Simulation summary

- AgBaTeSe₃ [No. 11]: r2SCAN+rVV10 conventional cell volume 334.7 Å³, number of formula units Z 2
- NbW₂Ta [No. 6]: HSE06 conventional cell volume 66.74 Å³, number of formula units Z 1
- WUO₆ [No. 148]: r2SCAN conventional cell volume (hexagonal axes, 24 atoms) 356.2 Å³
- Lu₂BaS₄ [No. 62]: HSE06 conventional cell volume (Z = 4) 692.4 Å³
- BiY₂K₃S₆ [No. 12]: r2SCAN+rVV10 conventional cell volume 622.1 Å³, number of atoms in the cell 24, volume per atom 25.92 Å³
- SnIn₇ [No. 187]: PBEsol conventional cell volume 204.5 Å³, number of atoms in the cell 8
- ordered Sc₀.₅Ga₀.₅BN₂ [No. 111]: PBE conventional cell volume (8 atoms) 73.64 Å³, volume per atom 9.204 Å³
- tetragonal copper manganese arsenide: r2SCAN+rVV10 conventional cell volume (6 atoms) 88.98 Å³
- ZnCdTeSe [No. 160]: r2SCAN+rVV10 conventional cell volume (hexagonal axes) 338.9 Å³, number of formula units Z 3, volume per atom 28.24 Å³
- AgCuNiIn [F-43m]: r2SCAN conventional cell volume (16 atoms) 239.3 Å³
- GaInSe₂ [No. 8]: PBE+D3(BJ) conventional cell volume 856.5 Å³, number of formula units Z 8
- MoW₃ [No. 10]: PW91 conventional cell volume 64.49 Å³, number of formula units Z 1, volume per atom 16.12 Å³
- BaNaP₃O₉ [No. 19]: r2SCAN conventional cell volume 794.6 Å³, number of atoms in the cell 56
- Co₃Ag₂ [No. 139]: PBEsol conventional cell volume (Z = 2) 129.6 Å³
- Co₃RuSi₈ [No. 65]: PBEsol conventional cell volume 316.0 Å³, number of formula units Z 2, volume per atom 13.17 Å³
- TiTaSe₄ [No. 187]: PBE+D3(BJ) conventional cell volume 127.6 Å³, number of formula units Z 1
- lithium aluminum disulfide (LiAlS₂) [No. 33]: HSE06 conventional cell volume 318.1 Å³, number of atoms in the cell 16, volume per atom 19.88 Å³
- Au₂PdW₃Hf₆ [No. 65]: r2SCAN+D3(BJ) conventional cell volume 440.1 Å³, number of atoms in the cell 24
- Mn₂BiO₅ [No. 55]: optB86b-vdW conventional cell volume (Z = 4) 368.0 Å³
- ZnSc₂Y₆ [No. 136]: r2SCAN conventional cell volume (18 atoms) 527.0 Å³
- Cu2PdCl6 [P-31m]: r2SCAN conventional cell volume (Z = 1) 173.6 Å³
- AuScO₂ [No. 194]: r2SCAN+D3(BJ)-ATM conventional cell volume 109.6 Å³, number of formula units Z 2
- Ba₆MgHfB₆O₁₈ [No. 148]: BEEF-vdW conventional cell volume (hexagonal axes) 1369 Å³, number of atoms in the cell 96
- CoNiCu₂ [No. 123]: LDA conventional cell volume (4 atoms) 41.98 Å³